DFT results

With r²SCAN+SOC, we obtain for holes in SrSnSi3O9 (P-6c2) a thermoelectric power at 300 K and a carrier density of 1e+18 cm⁻³ of 709 uV/K, a thermoelectric power at 300 K and a carrier density of 1e+19 cm⁻³ of 510 uV/K, a thermoelectric power at 300 K and a carrier density of 1e+20 cm⁻³ of 312 uV/K and a thermoelectric power at 300 K and a carrier density of 1e+21 cm⁻³ of 118 uV/K.
With r²SCAN+SOC, we obtain for hole carriers in orthorhombic ordered Ba0.2Sr0.8S (Immm, No. 71) a thermoelectric power at 300 K and a carrier density of 1e+18 cm⁻³ of 566 uV/K, a thermoelectric power at 300 K and a carrier density of 1e+19 cm⁻³ of 372 uV/K, a thermoelectric power at 300 K and a carrier density of 1e+20 cm⁻³ of 200 uV/K and a thermoelectric power at 300 K and a carrier density of 1e+21 cm⁻³ of 93 uV/K.
Calculations on n-type carriers in rhombohedral W2ZnLa2Ba2O12 (R-3, No. 148) with HSE06+SOC yield a thermoelectric power at 300 K and a carrier density of 1e+18 cm⁻³ of -741 uV/K, a thermoelectric power at 300 K and a carrier density of 1e+19 cm⁻³ of -543 uV/K, a thermoelectric power at 300 K and a carrier density of 1e+20 cm⁻³ of -344 uV/K and a thermoelectric power at 300 K and a carrier density of 1e+21 cm⁻³ of -146 uV/K.
With r²SCAN+SOC, we obtain for n-type carriers in orthorhombic InLaTe2 (Amm2, No. 38) (remark: The undoped crystal's own electrons and holes change the coefficient by 10 μV/K or more up to 10¹⁹ per cm³ at 600 K and up to 10¹⁹ at 900 K, and the second set's often at heavier doping and lower temperature too. Those values hang on the gap, and on giving electrons and holes the same relaxation time. r2SCAN usually makes a gap too narrow. HSE06 gives these bands a gap of 0.41 eV) a thermoelectric power at 300 K and a carrier density of 1e+18 cm⁻³ of -430 uV/K, a thermoelectric power at 300 K and a carrier density of 1e+19 cm⁻³ of -236 uV/K, a thermoelectric power at 300 K and a carrier density of 1e+20 cm⁻³ of -75 uV/K and a thermoelectric power at 300 K and a carrier density of 1e+21 cm⁻³ of -34 uV/K.
Calculations on n-type carriers in monoclinic ordered In0.5Ga0.25Al0.25Te (C2, No. 5) with r²SCAN+SOC (remark: The undoped crystal's own electrons and holes change the coefficient by 10 μV/K or more up to 10¹⁹ per cm³ at 600 K and up to 10¹⁹ at 900 K, and the second set's often at heavier doping and lower temperature too. Those values hang on the gap, and on giving electrons and holes the same relaxation time. r2SCAN usually makes a gap too narrow. HSE06 gives these bands a gap of 0.70 eV) yield a thermoelectric power at 300 K and a carrier density of 1e+18 cm⁻³ of -554 uV/K, a thermoelectric power at 300 K and a carrier density of 1e+19 cm⁻³ of -361 uV/K, a thermoelectric power at 300 K and a carrier density of 1e+20 cm⁻³ of -195 uV/K and a thermoelectric power at 300 K and a carrier density of 1e+21 cm⁻³ of -55 uV/K.
Calculations on hole carriers in rhombohedral Tl6TeO12 (R-3, No. 148) with r²SCAN+SOC (remark: The undoped crystal's own electrons and holes change the coefficient by 10 μV/K or more up to 10²⁰ per cm³ at 300 K, up to 10²¹ at 600 K and up to 10²¹ at 900 K, and the second set's often at heavier doping and lower temperature too. Those values, of which some even have their sign reversed, hang on the gap, and on giving electrons and holes the same relaxation time. r2SCAN usually makes a gap too narrow. HSE06 gives these bands a gap of 0.81 eV; The holes are so heavy that they may hop rather than move in bands, which the calculation assumes) yield a thermoelectric power at 300 K and a carrier density of 1e+18 cm⁻³ of -128 uV/K, a thermoelectric power at 300 K and a carrier density of 1e+19 cm⁻³ of -114 uV/K, a thermoelectric power at 300 K and a carrier density of 1e+20 cm⁻³ of 239 uV/K and a thermoelectric power at 300 K and a carrier density of 1e+21 cm⁻³ of 182 uV/K.
With r²SCAN+SOC, we obtain for electrons in Sr4Ta2O9 (P63/m) a thermoelectric power at 300 K and a carrier density of 1e+18 cm⁻³ of -509 uV/K, a thermoelectric power at 300 K and a carrier density of 1e+19 cm⁻³ of -313 uV/K, a thermoelectric power at 300 K and a carrier density of 1e+20 cm⁻³ of -140 uV/K and a thermoelectric power at 300 K and a carrier density of 1e+21 cm⁻³ of -48 uV/K.
With r²SCAN+SOC, we obtain for holes in Tl4O3 (P21/m) (remark: The undoped crystal's own electrons and holes change the coefficient by 10 μV/K or more up to 10¹⁸ per cm³ at 900 K, and the second set's often at heavier doping and lower temperature too. Those values hang on the gap, and on giving electrons and holes the same relaxation time. r2SCAN usually makes a gap too narrow. HSE06 gives these bands a gap of 1.19 eV) a thermoelectric power at 300 K and a carrier density of 1e+18 cm⁻³ of 510 uV/K, a thermoelectric power at 300 K and a carrier density of 1e+19 cm⁻³ of 314 uV/K, a thermoelectric power at 300 K and a carrier density of 1e+20 cm⁻³ of 141 uV/K and a thermoelectric power at 300 K and a carrier density of 1e+21 cm⁻³ of 66 uV/K.
Calculations on n-type carriers in monoclinic AuAgTe (C2/m, No. 12) with r²SCAN+SOC (remark: The undoped crystal's own electrons and holes change the coefficient by 10 μV/K or more up to 10²⁰ per cm³ at 300 K, up to 10²⁰ at 600 K and up to 10²¹ at 900 K, and the second set's often at heavier doping and lower temperature too. Those values, of which some even have their sign reversed, hang on the overlap, and on giving electrons and holes the same relaxation time. r2SCAN can close a real gap. HSE06 gives these bands no gap) yield a thermoelectric power at 300 K and a carrier density of 1e+18 cm⁻³ of 8 uV/K, a thermoelectric power at 300 K and a carrier density of 1e+19 cm⁻³ of 8 uV/K, a thermoelectric power at 300 K and a carrier density of 1e+20 cm⁻³ of 7 uV/K and a thermoelectric power at 300 K and a carrier density of 1e+21 cm⁻³ of -7 uV/K.
With r²SCAN+SOC, we obtain for n-type carriers in orthorhombic V2O5 (Pmmn, No. 59) a thermoelectric power at 300 K and a carrier density of 1e+18 cm⁻³ of -638 uV/K, a thermoelectric power at 300 K and a carrier density of 1e+19 cm⁻³ of -440 uV/K, a thermoelectric power at 300 K and a carrier density of 1e+20 cm⁻³ of -247 uV/K and a thermoelectric power at 300 K and a carrier density of 1e+21 cm⁻³ of -90 uV/K.
Calculations on electrons in Bi2(SeO3)2(SeO4) (C2/c) with HSE06+SOC yield a thermoelectric power at 300 K and a carrier density of 1e+18 cm⁻³ of -653 uV/K, a thermoelectric power at 300 K and a carrier density of 1e+19 cm⁻³ of -455 uV/K, a thermoelectric power at 300 K and a carrier density of 1e+20 cm⁻³ of -260 uV/K and a thermoelectric power at 300 K and a carrier density of 1e+21 cm⁻³ of -80 uV/K.
With r²SCAN+SOC, we obtain for hole carriers in orthorhombic CdHg2TeSe2 (Cmc21, No. 36) (remark: The undoped crystal's own electrons and holes change the coefficient by 10 μV/K or more up to 10¹⁹ per cm³ at 300 K, up to 10²⁰ at 600 K and up to 10²⁰ at 900 K, and the second set's often at heavier doping and lower temperature too. Those values, of which some even have their sign reversed, hang on the gap, and on giving electrons and holes the same relaxation time. r2SCAN usually makes a gap too narrow. HSE06 gives these bands a gap of 0.29 eV) a thermoelectric power at 300 K and a carrier density of 1e+18 cm⁻³ of -57 uV/K, a thermoelectric power at 300 K and a carrier density of 1e+19 cm⁻³ of 179 uV/K, a thermoelectric power at 300 K and a carrier density of 1e+20 cm⁻³ of 120 uV/K and a thermoelectric power at 300 K and a carrier density of 1e+21 cm⁻³ of 39 uV/K.
Calculations on n-type carriers in orthorhombic AuLa4LiO8 (Cmmm, No. 65) with r²SCAN+SOC yield a thermoelectric power at 300 K and a carrier density of 1e+18 cm⁻³ of -602 uV/K, a thermoelectric power at 300 K and a carrier density of 1e+19 cm⁻³ of -403 uV/K, a thermoelectric power at 300 K and a carrier density of 1e+20 cm⁻³ of -206 uV/K and a thermoelectric power at 300 K and a carrier density of 1e+21 cm⁻³ of -41 uV/K.
Calculations on n-type carriers in vacancy-ordered double perovskite ZrCs2Cl6 with HSE06+SOC yield a thermoelectric power at 300 K and a carrier density of 1e+18 cm⁻³ of -742 uV/K, a thermoelectric power at 300 K and a carrier density of 1e+19 cm⁻³ of -544 uV/K, a thermoelectric power at 300 K and a carrier density of 1e+20 cm⁻³ of -345 uV/K and a thermoelectric power at 300 K and a carrier density of 1e+21 cm⁻³ of -147 uV/K.
Calculations on hole carriers in monoclinic TaBa2N3 (C2/c, No. 15) with r²SCAN+SOC yield a thermoelectric power at 300 K and a carrier density of 1e+18 cm⁻³ of 700 uV/K, a thermoelectric power at 300 K and a carrier density of 1e+19 cm⁻³ of 502 uV/K, a thermoelectric power at 300 K and a carrier density of 1e+20 cm⁻³ of 307 uV/K and a thermoelectric power at 300 K and a carrier density of 1e+21 cm⁻³ of 129 uV/K.
With HSE06+SOC, we obtain for electrons in Y2MoO6 (C2/c) (remark: The electrons are so heavy that they may hop rather than move in bands, which the calculation assumes) a thermoelectric power at 300 K and a carrier density of 1e+18 cm⁻³ of -762 uV/K, a thermoelectric power at 300 K and a carrier density of 1e+19 cm⁻³ of -563 uV/K, a thermoelectric power at 300 K and a carrier density of 1e+20 cm⁻³ of -365 uV/K and a thermoelectric power at 300 K and a carrier density of 1e+21 cm⁻³ of -165 uV/K.